r2SCAN run on Mg8RuZn2 in C2/m, no. 12 finished: hull distance = 74 meV/atom, cohesion energy = 2.11 eV per atom, density of states at the Fermi level = 0.44 per eV per atom, bare Sommerfeld coefficient = 11.3 mJ/(mol K²), density ρ = 3.37 g/cm3
r2SCAN run on Sc4RhCu2Ag in R-3m, no. 166 finished: hull distance = 14 meV/atom, cohesion energy = 4.48 eV per atom, density of states at the Fermi level = 0.71 per eV per atom, bare Sommerfeld coefficient = 13.28 mJ/(mol K²), density ρ = 6.10 g/cm3
PBEsol+DMFT run on niobium disulphide (NbS2) in Pa-3, no. 205 finished: electronic heat capacity coefficient = 12.126 mJ/(mol K²) [experiment: NbS2 (phase not stated): Sommerfeld coefficient 10.71 mJ/(mol K²)]
r2SCAN+rVV10, quasi-harmonic to first order, at constant pressure, with the electrons' part, if any run on Li26AgBi9 in P6_3/mcm, no. 193 finished: heat capacity at constant pressure at room temperature (r2SCAN) = 824 J/(mol K)
r2SCAN run on BaPdSnGe2 in I4mm, no. 107 finished: hull distance = 21 meV/atom, cohesion energy = 4.02 eV per atom, density of states at the Fermi level = 0.35 per eV per atom, bare Sommerfeld coefficient = 4.10 mJ/(mol K²), density ρ = 7.12 g/cm3, formation enthalpy with spin-orbit coupling = -0.593 eV per atom
r2SCAN run on Sc4GePTe2 in P2/m, no. 10 finished: hull distance = 25 meV/atom, cohesion energy = 4.87 eV per atom, density of states at the Fermi level = 0.33 per eV per atom, bare Sommerfeld coefficient = 6.24 mJ/(mol K²), density ρ = 4.94 g/cm3, formation enthalpy with spin-orbit coupling = -1.381 eV per atom
r2SCAN+rVV10 run on Pd2Te3 in R-3c, no. 167 finished: hull distance = 57 meV/atom, cohesion energy = 3.58 eV per atom, density of states at the Fermi level = 0.48 per eV per atom, bare Sommerfeld coefficient = 5.70 mJ/(mol K²), density ρ = 8.05 g/cm3, formation enthalpy with spin-orbit coupling = -0.299 eV per atom
PBEsol run on ordered ZrSiSe0.5S0.5 in P4mm, no. 99 finished: direction-averaged CLTE at room temperature = 8.057 ppm/°C, Grüneisen coefficient at a temperature of 300 K = 1.343, Cp at room temperature = 67.41 J/(mol K), entropy at 298.15 K = 74.58 J/(mol K)
r2SCAN run on Pu2Pt2In in P4/mbm, no. 127 finished: hull distance = 1 meV/atom, cohesion energy = 5.02 eV per atom, density of states at the Fermi level = 1.02 per eV per atom, bare Sommerfeld coefficient = 12.00 mJ/(mol K²), density ρ = 14.47 g/cm3, formation enthalpy with spin-orbit coupling = -0.947 eV per atom
r2SCAN+rVV10 run on La3MgBi5 in P6_3/mcm, no. 193 finished: hull distance = 46 meV/atom, cohesion energy = 3.92 eV per atom, density of states at the Fermi level = 0.57 per eV per atom, bare Sommerfeld coefficient = 12.06 mJ/(mol K²), density ρ = 9.06 g/cm3, formation enthalpy with spin-orbit coupling = -0.933 eV per atom
PBEsol+DMFT run on Sc4Pt2PdLi in R-3m, no. 166, constrained to the Sc4Pt2PdCu lattice finished: electronic heat capacity coefficient = 16.576 mJ/(mol K²)
r2SCAN run on Mg4Pd2Sn3 in C2/m, no. 12 finished: hull distance = 81 meV/atom, cohesion energy = 3.13 eV per atom, density of states at the Fermi level = 0.35 per eV per atom, bare Sommerfeld coefficient = 7.56 mJ/(mol K²), density ρ = 5.99 g/cm3, formation enthalpy with spin-orbit coupling = -0.371 eV per atom
r2SCAN run on Co2Ge3 in C2/c finished: hull distance = 99 meV/atom, cohesion energy = 4.20 eV per atom, density of states at the Fermi level = 0.32 per eV per atom, bare Sommerfeld coefficient = 3.75 mJ/(mol K²), density ρ = 7.61 g/cm3
r2SCAN+rVV10, harmonic, at constant volume run on yttrium dodecaboride (YB12) in Fm-3m, no. 225 finished: harmonic phonon specific heat Cph at 298 K using the r2SCAN functional = 165 J/(mol K)
r2SCAN run on RbBe2F5 in C2 finished: heat capacity at constant volume (50 K) = 42.4 J/(mol K), heat capacity at constant volume (100 K) = 76.8 J/(mol K), heat capacity at constant volume (200 K) = 120.0 J/(mol K), heat capacity at constant volume (298 K) = 145.6 J/(mol K), heat capacity at constant volume (600 K) = 180.0 J/(mol K), heat capacity at constant volume (1000 K) = 192.0 J/(mol K)
PBEsol+DMFT run on Ti3Cu4 in I4/mmm, -1.2% biaxial strain in the (001) plane finished: electronic heat capacity coefficient = 16.422 mJ/(mol K²)
r2SCAN, harmonic run on ordered ScIrGe0.5Si0.5 in Pmc2_1, no. 26, element: Ge finished: band-edge frequency ratio f_upper/f_lower of the first phononic bandgap calculated with r2SCAN (1 if no gap exists) = 1.09, phonon zero-point energy computed with the r2SCAN functional = 37.9 meV/atom, r²SCAN-calculated S_vib at 298 K = 88.5 J/(mol K), average vibrational frequency of Ge (r2SCAN) = 203 cm⁻¹, ⟨F⟩_Ge (r²SCAN) = 194 N/m, single-axis r.m.s. atomic displacement √⟨u²⟩ of Ge at T = 0 K (r2SCAN meta-GGA) = 0.0368 Å
PET-MAD, harmonic, on a structure that the potential relaxed and DFT didn't run on La2WO5(O2) in P3, no. 143 finished: ω_upper/ω_lower of the lowest phonon gap (MLIP, 1 if none) = 1.13, zero-point energy from a machine-learned potential = 63.1 meV/atom, harmonic lattice entropy at 298 K from ML force field phonons = 223 J/(mol K)
r2SCAN+rVV10 run on amorphous La21.9Al20.2O47.5N10.4 (remark: a learned potential made the glass) finished: S_vib(300 K) = 2.48 k_B per atom, zero-point vibrational energy = 69.1 meV/atom
r2SCAN run on Ca2Pd4ZnSb3 in P-4m2 finished: hull distance = 50 meV/atom, cohesion energy = 3.73 eV per atom, density of states at the Fermi level = 0.41 per eV per atom, bare Sommerfeld coefficient = 9.6 mJ/(mol K²), density ρ = 7.26 g/cm3, formation enthalpy with spin-orbit coupling = -0.758 eV per atom
r2SCAN run on ZrGe in Fm-3m finished: direction-averaged CLTE at room temperature = 7.708 ppm/°C, Grüneisen coefficient at a temperature of 300 K = 1.409, Cp at room temperature = 47.48 J/(mol K), entropy at 298.15 K = 61.78 J/(mol K)
r2SCAN run on CaGaF5 in C2/c, no. 15 finished: heat capacity at constant volume (50 K) = 28.0 J/(mol K), heat capacity at constant volume (100 K) = 72.1 J/(mol K), heat capacity at constant volume (200 K) = 123.9 J/(mol K), heat capacity at constant volume (298 K) = 146.3 J/(mol K), heat capacity at constant volume (600 K) = 166.6 J/(mol K), heat capacity at constant volume (1000 K) = 171.5 J/(mol K)
r2SCAN run on Au2ZnGa in C2/c, no. 15 finished: hull distance = 73 meV/atom, cohesion energy = 2.94 eV per atom, density of states at the Fermi level = 0.27 per eV per atom, bare Sommerfeld coefficient = 2.56 mJ/(mol K²), density ρ = 12.47 g/cm3, formation enthalpy with spin-orbit coupling = -0.157 eV per atom
r2SCAN run on ZrMn5P3 in P2_1/m, no. 11 finished: hull distance = 0.0 meV/atom, cohesion energy = 4.32 eV per atom, density of states at the Fermi level = 0.45 per eV per atom, bare Sommerfeld coefficient = 9.54 mJ/(mol K²), density ρ = 6.43 g/cm3
r2SCAN run on Zn7GaAl4 in P-3m1, no. 164 finished: hull distance = 37 meV/atom, cohesion energy = 2.26 eV per atom, density of states at the Fermi level = 0.28 per eV per atom, bare Sommerfeld coefficient = 7.9 mJ/(mol K²), density ρ = 5.78 g/cm3
r2SCAN run on Ba8PtP2 in C2/m, no. 12 finished: hull distance = 69 meV/atom, cohesion energy = 3.32 eV per atom, density of states at the Fermi level = 0.47 per eV per atom, bare Sommerfeld coefficient = 12.1 mJ/(mol K²), density ρ = 4.34 g/cm3, formation enthalpy with spin-orbit coupling = -0.695 eV per atom
r2SCAN+U run on RbCr(C2O4)2·2H2O in C2/m, no. 12 finished: heat capacity at constant volume (50 K) = 68 J/(mol K), heat capacity at constant volume (100 K) = 128 J/(mol K), heat capacity at constant volume (200 K) = 210 J/(mol K), heat capacity at constant volume (298 K) = 270 J/(mol K), heat capacity at constant volume (600 K) = 372 J/(mol K), heat capacity at constant volume (1000 K) = 430 J/(mol K)
PBEsol+DMFT run on CoPt in Pmma, no. 51 finished: electronic heat capacity coefficient = 40.50 mJ/(mol K²)
r2SCAN run on PuCm2O6 in P-3m1, no. 164 finished: cohesion energy = 6.37 eV per atom, density of states at the Fermi level = 0.35 per eV per atom, bare Sommerfeld coefficient = 0.99 ×10⁻⁴ k_B/K per atom, density ρ = 11.65 g/cm3, total magnetic moment = 16 μB per formula unit, formation enthalpy with spin-orbit coupling = -3.317 eV per atom
r2SCAN run on KGa3 in I-4m2, no. 119 finished: 50 K vibrational entropy = 22.8 J/(mol K), 100 K vibrational entropy = 63.6 J/(mol K), 200 K vibrational entropy = 122.0 J/(mol K), 298 K vibrational entropy = 159.6 J/(mol K), 600 K vibrational entropy = 228.0 J/(mol K), 1000 K vibrational entropy = 278.8 J/(mol K)
r2SCAN run on Ti3Ge in I-4, no. 82 finished: 50 K vibrational entropy = 6.4 J/(mol K), 100 K vibrational entropy = 29.6 J/(mol K), 200 K vibrational entropy = 78.0 J/(mol K), 298 K vibrational entropy = 113.2 J/(mol K), 600 K vibrational entropy = 180.0 J/(mol K), 1000 K vibrational entropy = 230.0 J/(mol K)
r2SCAN+U run on BiNiIrO6 in P4_2nm, no. 102 finished: heat capacity at constant volume (50 K) = 25.2 J/(mol K), heat capacity at constant volume (100 K) = 69.3 J/(mol K), heat capacity at constant volume (200 K) = 134.1 J/(mol K), heat capacity at constant volume (298 K) = 171.0 J/(mol K), heat capacity at constant volume (600 K) = 207.9 J/(mol K), heat capacity at constant volume (1000 K) = 217.8 J/(mol K)